LaSi2 (space group P6/mmm) by DFT-r2SCAN => energy above hull 33 meV/atom, cohesive energy 5.09 eV/atom, states at Fermi level 0.69 per eV per atom, unenhanced Sommerfeld coefficient 4.89 mJ/(mol K²), density 4.98 g/cm³; vs experiment: LaSi2 (ThSi2 type, I41/amd): Sommerfeld coefficient = 6 mJ/(mol K²) (polycrystal); LaSi2 (α-ThSi2 type, I41/amd): density = 5.05 g/cm³
Ta-Nb-W compound Ta2NbW3 (space group Cmmm) by DFT-r2SCAN => energy above hull 21 meV/atom, cohesive energy 7.78 eV/atom, states at Fermi level 0.72 per eV per atom, unenhanced Sommerfeld coefficient 10.14 mJ/(mol K²), density 16.59 g/cm³, formation energy with spin-orbit coupling -0.072 eV/atom
Nb-Pd-Sn compound NbPd15Sn4 (space group P4/mmm) by DFT-r2SCAN => energy above hull 0.0 meV/atom, cohesive energy 4.54 eV/atom, states at Fermi level 0.16 per eV per atom, unenhanced Sommerfeld coefficient 7.4 mJ/(mol K²), density 11.32 g/cm³, formation energy with spin-orbit coupling -0.485 eV/atom
calcium bismuth sulfide (Ca2BiS) (space group R-3m) by r²SCAN+rVV10 => energy above hull 88 meV/atom, cohesive energy 4.14 eV/atom, states at Fermi level 0.34 per eV per atom, unenhanced Sommerfeld coefficient 3.24 mJ/(mol K²), density 4.86 g/cm³, formation energy with spin-orbit coupling -1.631 eV/atom
aluminum tungsten oxide (Al2WO6) (space group P-31m) by r²SCAN, harmonic, at constant volume => harmonic heat capacity at 298 K by r2SCAN 150.3 J/(mol K)
Ba-La-Zn compound Ba2LaZn6 (space group P6/mmm) by DFT-r2SCAN => energy above hull 78 meV/atom, cohesive energy 2.08 eV/atom, states at Fermi level 1.06 per eV per atom, unenhanced Sommerfeld coefficient 22.59 mJ/(mol K²), density 5.68 g/cm³
strontium copper phosphide (SrCuP2) (space group Fmm2) by DFT-r2SCAN => energy above hull 104 meV/atom, cohesive energy 3.80 eV/atom, states at Fermi level 0.50 per eV per atom, unenhanced Sommerfeld coefficient 4.76 mJ/(mol K²), density 4.45 g/cm³
Rb2CoMnSe4 (space group Fddd) by r²SCAN+rVV10 => energy above hull 35 meV/atom, cohesive energy 3.52 eV/atom, states at Fermi level 0.28 per eV per atom, unenhanced Sommerfeld coefficient 5.28 mJ/(mol K²), density 4.37 g/cm³